PbBiAs (P3m1) by HSE06, intrinsic part, bands filled at 300 K -> spin Hall conductivity (HSE06) 715 ħ/e S/cm, unconventional spin Hall conductivity (HSE06, spin polarisation along the spin flow) 276 ħ/e S/cm